We ran r2SCAN+rVV10 on C17H15ClO (P-1) and found that its cell volume (68 atoms) is 637.8 Å³ and its volume per atom is 9.380 Å³.
When La2DyAg (I4/mmm) is calculated with r2SCAN meta-GGA, the cell volume (16 atoms) is 497.6 Å³ and the volume per atom is 31.10 Å³.
When HgZn4S5 (R3m) is calculated with DFT (PBEsol), the cell volume (hexagonal axes) is 611.2 Å³ and the number of atoms in the cell is 30.
We ran r2SCAN+rVV10 on Sr2BiCoTi2O9 (P3c1) and found that its cell volume (30 atoms) is 340.8 Å³.
We ran DFT (PBEsol) on Cu2SnTeS2 (Cc) and found that its cell volume is 527.9 Å³ and its number of atoms in the cell is 24.
We ran PBE+D3(BJ) on NiIrCl6 (C2) and found that its cell volume is 345.4 Å³, its number of formula units Z is 2 and its volume per atom is 21.59 Å³.
When Li2PtP (P63/mmc) is calculated with r2SCAN meta-GGA, the cell volume (8 atoms) is 115.3 Å³ and the volume per atom is 14.41 Å³.
We ran r2SCAN meta-GGA on Na3LiH4 (Cmmm) and found that its cell volume (16 atoms) is 198.7 Å³.
When InAlP2 (P-4m2) is calculated with PET-OMAD-S (machine-learned potential), the cell volume is 91.06 Å³ and the number of formula units Z is 1.
When δ′-Ti2N is calculated with PET-MAD-S 1.6 (machine-learned potential), the cell volume is 150.8 Å³ and the number of atoms in the cell is 12.
When Ba3In2O3Se3 (Imm2) is calculated with r2SCAN meta-GGA, the cell volume is 560.5 Å³ and the number of atoms in the cell is 22.
When HgMg2Zn2SeTe4 (Cm) is calculated with DFT (PBEsol), the cell volume is 1203 Å³ and the number of atoms in the cell is 40.